Boltzmann equation in the hybrid HSE06, with Mg's mass set to 65.4 predicts that CaMg(AsO4)(OH) (P212121) (temperature: 300, mass of: Mg, mass: 65.4) has an off-diagonal share of the phonon thermal conductivity at 300 K in an HSE06 BTE calculation with the mass of one atomic species changed of 20.48 %, a Γ<sub>4ph</sub>/Γ<sub>total</sub> of heat-carrying modes (300 K, BTE, HSE06, modified mass for one element) of 8.1 %, a Λ<sub>50</sub>% of κ<sub>L</sub> accumulation (300 K, BTE, HSE06, one element's mass changed) of 16.0 nm, an a-axis lattice thermal conductivity at 300 K (BTE, HSE06, atomic mass of one element modified) of 2.42 W/m-K, a lattice thermal conductivity along the b axis at 300 K from the Boltzmann transport equation in HSE06 with the atomic mass of one element changed of 2.14 W/m-K and a κ<sub>lat</sub>,c (300 K, BTE, HSE06, mass substitution on one element) of 2.72 W/m-K.